DFT results

According to r²SCAN + spin-orbit coupling, ordered Mg₀.₂₅Cd₀.₂₅Zn₀.₅O [I4̄2m, tetragonal] has a undoped Seebeck coefficient with scattering by density of states (900 K) of -720 μV/K.

At the HSE06 level, corundum-type indium sulphide (under uniaxial strain of -1% in the [112̄0] direction) shows a computed smallest direct gap of 1.711 eV, an energy relative to the unstrained cell of 0.596 meV/atom and a uniaxial stress, positive in tension of -0.833 GPa. Experiment gives unstrained In2S3 (β, I41/amd) a smallest direct gap of 2.03 eV (300 K, optical).

According to PBEsol, ordered SrS₀.₂Se₀.₈ [I4/mmm, tetragonal] (P = 2 GPa) has a static permittivity of 11.

At the r²SCAN + spin-orbit coupling level, Ge5Te4Se [I4/mmm] (remark: The undoped crystal's own electrons and holes change the coefficient by 10 μV/K or more up to 10¹⁸ per cm³ at 300 K, up to 10¹⁹ at 600 K and up to 10²⁰ at 900 K, and the second set's often at heavier doping and lower temperature too. Those values hang on the gap, and on giving electrons and holes the same relaxation time. r2SCAN usually makes a gap too narrow. HSE06 gives these bands a gap of 0.25 eV) shows a undoped conductivity over relaxation time (600 K) of 7.9 ×10¹⁸ per Ω m s and a undoped conductivity over relaxation time (900 K) of 19 ×10¹⁸ per Ω m s.

According to r2SCAN, In₂TiMg [P4/mmm, tetragonal] has an absorption of a small sphere in water (400 to 700 nm) of 9.1 μm²/μm³ and an absorption of a small sphere in water (700 to 1350 nm) of 4.2 μm²/μm³.

According to r2SCAN, Pd4Ag3Ga [I4/mmm] has a nearest neighbours (Pd–Ag) of 2.67 Å and a nearest neighbours (Pd–Ga) of 2.67 Å.

According to r²SCAN+U, MoScEu₂O₆ [P2₁/c, monoclinic] has a states at the Fermi level per eV per atom of its element (Eu 5d) of 0.019, a states at the Fermi level per eV per atom of its element (Eu 4f) of 4.39, a states at the Fermi level per eV per atom of its element (Sc 3d) of 0.021, a states at the Fermi level per eV per atom of its element (Mo 4d) of 0.15 and a states at the Fermi level per eV per atom of its element (O 2p) of 0.084.

At the r²SCAN+rVV10 level, N_C (next to 1 Al and 3 W) in AlWC₂ [P3m1, trigonal] (1-in-18 replacement) (remark: doubtful: it includes the strain energy of another functional's geometry) shows a substitution energy of -1.5 eV.

At the r²SCAN+U level, 3R-silver nickel oxide [R3̄m, rhombohedral] shows a field gradient Vzz (Ag) of -17.0 ×10²¹ V/m², a field gradient's asymmetry (Ag) of 0.00, a field gradient Vzz (Ni) of 0.06 ×10²¹ V/m², a field gradient's asymmetry (Ni) of 0.01, a quadrupole coupling size (Ni) of 0.232 MHz and a highest NQR line (Ni) of 0.116 MHz.

At the r2SCAN level, lithium thioantimonate(III) [Pna2₁, orthorhombic] shows an electrons per atom (filled shells, Sb 5s) of 1.7, a band centre from the valence band top (filled shells, Sb 5s) of -7.93 eV, an electrons per atom (filled shells, Sb 5p) of 2.5, an electrons per atom (filled shells, S 3p) of 5.0 and a band centre from the valence band top (filled shells, S 3p) of -1.80 eV.

At the r2SCAN level, La3CoIn [R-3c] shows a field gradient's asymmetry (In) of 0.00, a quadrupole coupling size (In) of 10.2 MHz and a highest NQR line (In) of 1.69 MHz.

At the r2SCAN level, ZnFeMg [Imma, orthorhombic] shows a largest spin moment within a sphere of 2.74 μB and a best other order less best altermagnet of -174 meV per magnetic atom.